First-principles data

r2SCAN+D3(BJ)-ATM gives MgScNO (Pmma) a conventional cell volume (Z = 2) of 97.87 Å³.
r2SCAN+rVV10 gives Rb4OI2 (I4/mmm) a conventional cell volume (Z = 2) of 544.0 Å³.
r2SCAN+D3 gives Mg2NF (I4_1/amd) a conventional cell volume of 172.2 Å³ and a number of formula units Z of 4.
PET-OMAD-S (machine-learned potential) gives TiW intermetallic (I4/mmm) a conventional cell volume (Z = 8) of 252.2 Å³.
r2SCAN gives Cu2ZnSnTe2Se2 (C2) a conventional cell volume (Z = 2) of 413.3 Å³.
r2SCAN gives PtAu5 intermetallic (Cmmm) a conventional cell volume of 207.1 Å³ and a number of atoms in the cell of 12.
r2SCAN gives Nb2Ru intermetallic (I4/mmm) a conventional cell volume of 99.26 Å³, a number of formula units Z of 2 and a volume per atom of 16.54 Å³.
MACE-MPA-0 (machine-learned potential) predicts that Sc2O2Te (P-3m1) has a conventional cell volume of 80.71 Å³, a number of atoms in the cell of 5 and a volume per atom of 16.14 Å³.
r2SCAN+U gives the copper chromium fluoride CuCr2F8 (P2_1/c) a conventional cell volume of 278.7 Å³ and a number of formula units Z of 2.
PBE gives the manganese zinc fluoride Mn3ZnF8 (P2/m) a conventional cell volume of 160.0 Å³ and a number of formula units Z of 1.
r2SCAN gives SrPt3Sn2 (P6/mmm) a conventional cell volume of 127.8 Å³ and a number of atoms in the cell of 6.
r2SCAN gives Pb3Bi2Si3O12 (P63/m) a conventional cell volume (Z = 2) of 586.0 Å³ and a volume per atom of 14.65 Å³.
rev-vdW-DF2 predicts that half-Heusler HfPtGe (F-43m) has a conventional cell volume of 234.6 Å³ and a number of formula units Z of 4.
r2SCAN gives the calcium thorium hafnium oxide Ca2ThHf6O16 (R-3) a conventional cell volume (hexagonal axes, 75 atoms) of 949.5 Å³ and a volume per atom of 12.66 Å³.
PET-OMat-S+D3(BJ) (machine-learned potential) predicts that the gold cadmium tin sulfide Au2CdSnS4 (I-42m) has a conventional cell volume (Z = 2) of 382.4 Å³.
r2SCAN gives the lutetium yttrium chloride LuYCl6 (Amm2) a conventional cell volume (16 atoms) of 393.1 Å³.